* orthorhombic SnGa2InBa (#44): DFT (r2SCAN) E_f -0.5 eV atom⁻¹
* Ba2PtZn (R3m): DFT (r2SCAN) E_f -0.6 eV atom⁻¹
* CsAu(SeO4)2 (C2/m): DFT (r2SCAN) E_f -0.8 eV atom⁻¹
* orthorhombic Zn5Ag3Sr2 (#72): DFT (r2SCAN) E_f -0.2 eV atom⁻¹
* tetragonal NbCu3S4 (#121): PET-OMAD-S (machine-learned potential) E_f -0.6 eV atom⁻¹
* monoclinic Er2DyCs3Te6 (#12): r2SCAN+rVV10 E_f -1.6 eV atom⁻¹
* tetragonal W5Se2 (#139): optB88-vdW E_f 0.1 eV atom⁻¹
* hexagonal PbSn2Ti3Zr3 (#189): hybrid DFT (HSE06) E_f -0.4 eV atom⁻¹
* rhombohedral Cu8Mg3Ge (#160): DFT (r2SCAN) E_f -0.1 eV atom⁻¹
* stannite CdCu2SiTe4: PET-OMAD-S+D3(BJ) (machine-learned potential) E_f 0.0 eV atom⁻¹
* tetragonal InNiAtO6 (#102): r2SCAN+U E_f -0.9 eV atom⁻¹
* monoclinic C10H22Br2N2 (#15): r2SCAN+rVV10 E_f -0.2 eV atom⁻¹
* K3Na3Nb8P5O35 (R32): TM (remark: doubtful: it includes the strain energy of another functional's geometry) E_f -2.6 eV atom⁻¹
* trigonal VInO4 (#152): DFT (r2SCAN) E_f -2.1 eV atom⁻¹
* PbFCl-type LaSeF: DFT-PBEsol E_f -3.0 eV atom⁻¹
* rhombohedral Yb4Ba3O9 (#146): DFT (r2SCAN) E_f -3.2 eV atom⁻¹
* monoclinic CdSiPAs (#9): DFT (r2SCAN) E_f -0.2 eV atom⁻¹
* hexagonal Pd9LaSr2 (#194): DFT (r2SCAN) E_f -0.6 eV atom⁻¹
* rhombohedral VHf2C2 (#166): PET-OMat-S (machine-learned potential) E_f -0.6 eV atom⁻¹
* trigonal Al3Sc9O2 (#164): DFT (r2SCAN) (remark: doubtful: it includes the strain energy of another functional's geometry) E_f -1.2 eV atom⁻¹
* Tl2VCl6 (I4/mmm): r2SCAN+U+rVV10 E_f -1.3 eV atom⁻¹
* CoIn16Si15O48 (P312): hybrid DFT (HSE06) E_f -2.2 eV atom⁻¹
* monoclinic CdNa2Ge2S6 (#9): BLYP (remark: it relaxed far from the starting structure) E_f -0.7 eV atom⁻¹
* tetragonal PdZr2Hf (#123): DFT (r2SCAN) E_f -0.3 eV atom⁻¹